Calculations on ScZrCoZn in P4mm, #99 (under +3% shear between [001] and [100]) with DFT-PBEsol (remark: without LO-TO splitting) yield a highest zone-center phonon frequency of 238 cm⁻¹.

Calculations on MnPd2Au in Fm-3m, #225 with r2SCAN+SOC yield a magnetic anisotropy constant of -2.56 MJ/m³ and a magnetic anisotropy energy of -1.0 meV per magnetic atom.

Calculations on Y2Ru3Ir in P6_3/mmc, #194 with DFT (r2SCAN) yield a states at the Fermi level per eV per atom of its element (Y 4d) of 0.33, a states at the Fermi level per eV per atom of its element (Ru 4d) of 1.05 and a states at the Fermi level per eV per atom of its element (Ir 5d) of 0.59.

With DFT (r2SCAN), we obtain for the (011) surface of K3Tl3Bi2 in Cmcm a surface energy of 0.17 J/m².

Calculations on Ti10CrBi4Sb in I422, #97 with DFT (r2SCAN) yield a bulk modulus of 103 GPa.

With DFT (r2SCAN), we obtain for AgAuBi8 in C222 a formation energy of 0.11 eV per atom.

With DFT (r2SCAN), we obtain for Hf2S in P-3m1, #164 a formation energy of -1.14 eV per atom.

Calculations on Li5VO5 in C2/m with DFT-PBEsol yield a bulk modulus of 107 GPa.

Calculations on KHg2Np3Cl12 in C2/m, #12 with r2SCAN+U yield a net magnetic moment of 0.56 μB per atom.

With r2SCAN+SOC, we obtain for electrons in 8H-SiC in P63mc a Seebeck coefficient at 300 K (doping 1e+18 per cm³) of -478 μV/K, a Seebeck coefficient at 300 K (doping 1e+19 per cm³) of -283 μV/K, a Seebeck coefficient at 300 K (doping 1e+20 per cm³) of -117 μV/K and a Seebeck coefficient at 300 K (doping 1e+21 per cm³) of -31 μV/K.

Calculations on ordered Sn0.75Ge0.25Te in R3m, #160 (for T = 300 K) with r2SCAN+rVV10 yield a median free path (heat carriers) of 5.9 nm, a median speed (heat carriers) of 1.5 km/s and a median lifetime (heat carriers) of 3.9 ps.

Calculations on the V_Si defect in wadsleyite (Mg2SiO4) in Imma, #74 with r2SCAN with HSE06 band edges (remark: further charges may be stable) yield a zero phonon line (electron capture at charge -3) of 2.39 eV, a relaxation energy (electron capture at charge -3) of 1.45 eV, a mean phonon energy (electron capture at charge -3) of 65 meV, a lower bound on the Huang Rhys factor (electron capture at charge -3) of 22.1, a classical barrier to nonradiative capture (electron capture at charge -3) of 0.15 eV and an emission peak if radiative (electron capture at charge -3) of 0.94 eV.